Computed values

| Compound | Space group | Theory | Result |
|---|---|---|---|
| Ca2AlF8 | C2/m | GGA-PBEsol | unit cell volume 277.2 Å³; number of atoms in the cell 22 |
| AgHS | Pmc21 | GGA-PBEsol | unit cell volume (Z = 4) 197.4 Å³; volume per atom 16.45 Å³ |
| YScPt | P-62m | r²SCAN | unit cell volume (9 atoms) 203.4 Å³; volume per atom 22.60 Å³ |
| ordered AlP₀.₇₅As₀.₂₅ | Amm2, #38 | GGA-PBEsol | unit cell volume (16 atoms) 336.9 Å³ |
| Ti3NbAs5 | Cm | r²SCAN+rVV10 | unit cell volume 636.5 Å³; number of atoms in the cell 36 |
| lutetium tantalum oxide (LuTaO₄) | P-4m2, #115 | GGA-PBEsol | unit cell volume (6 atoms) 65.68 Å³; volume per atom 10.95 Å³ |
| ordered Hf₀.₅Zr₀.₅Si | P4/mmm, #123 | GGA-PBE | unit cell volume 77.76 Å³; number of atoms in the cell 4 |
| ZrCo6Si6 | P6/mmm | BLYP | unit cell volume (13 atoms) 165.3 Å³ |
| Ca-Mg compound Ca₃Mg | Cmcm, #63 | r²SCAN | unit cell volume (Z = 4) 612.2 Å³; volume per atom 38.26 Å³ |
| Zn2SbBr | I-42d | r²SCAN+rVV10 | unit cell volume (16 atoms) 444.5 Å³; volume per atom 27.78 Å³ |
| InGa₃AlP₂As₃ | Cm, #8 | GGA-PBEsol | unit cell volume 453.2 Å³; number of formula units Z 2 |
| hafnium titanium carbide (Hf₂Ti₂C₃) | C2/m, #12 | SOGGA | unit cell volume 177.2 Å³; number of formula units Z 2 |